Computed values

Zr3GaAl3 (C2/m) / r2SCAN / field gradient Vzz (Ga) 5.68 ×10²¹ V/m² / field gradient's asymmetry (Ga) 0.04 / quadrupole coupling size (Ga) 23.5 MHz / highest NQR line (Ga) 11.7 MHz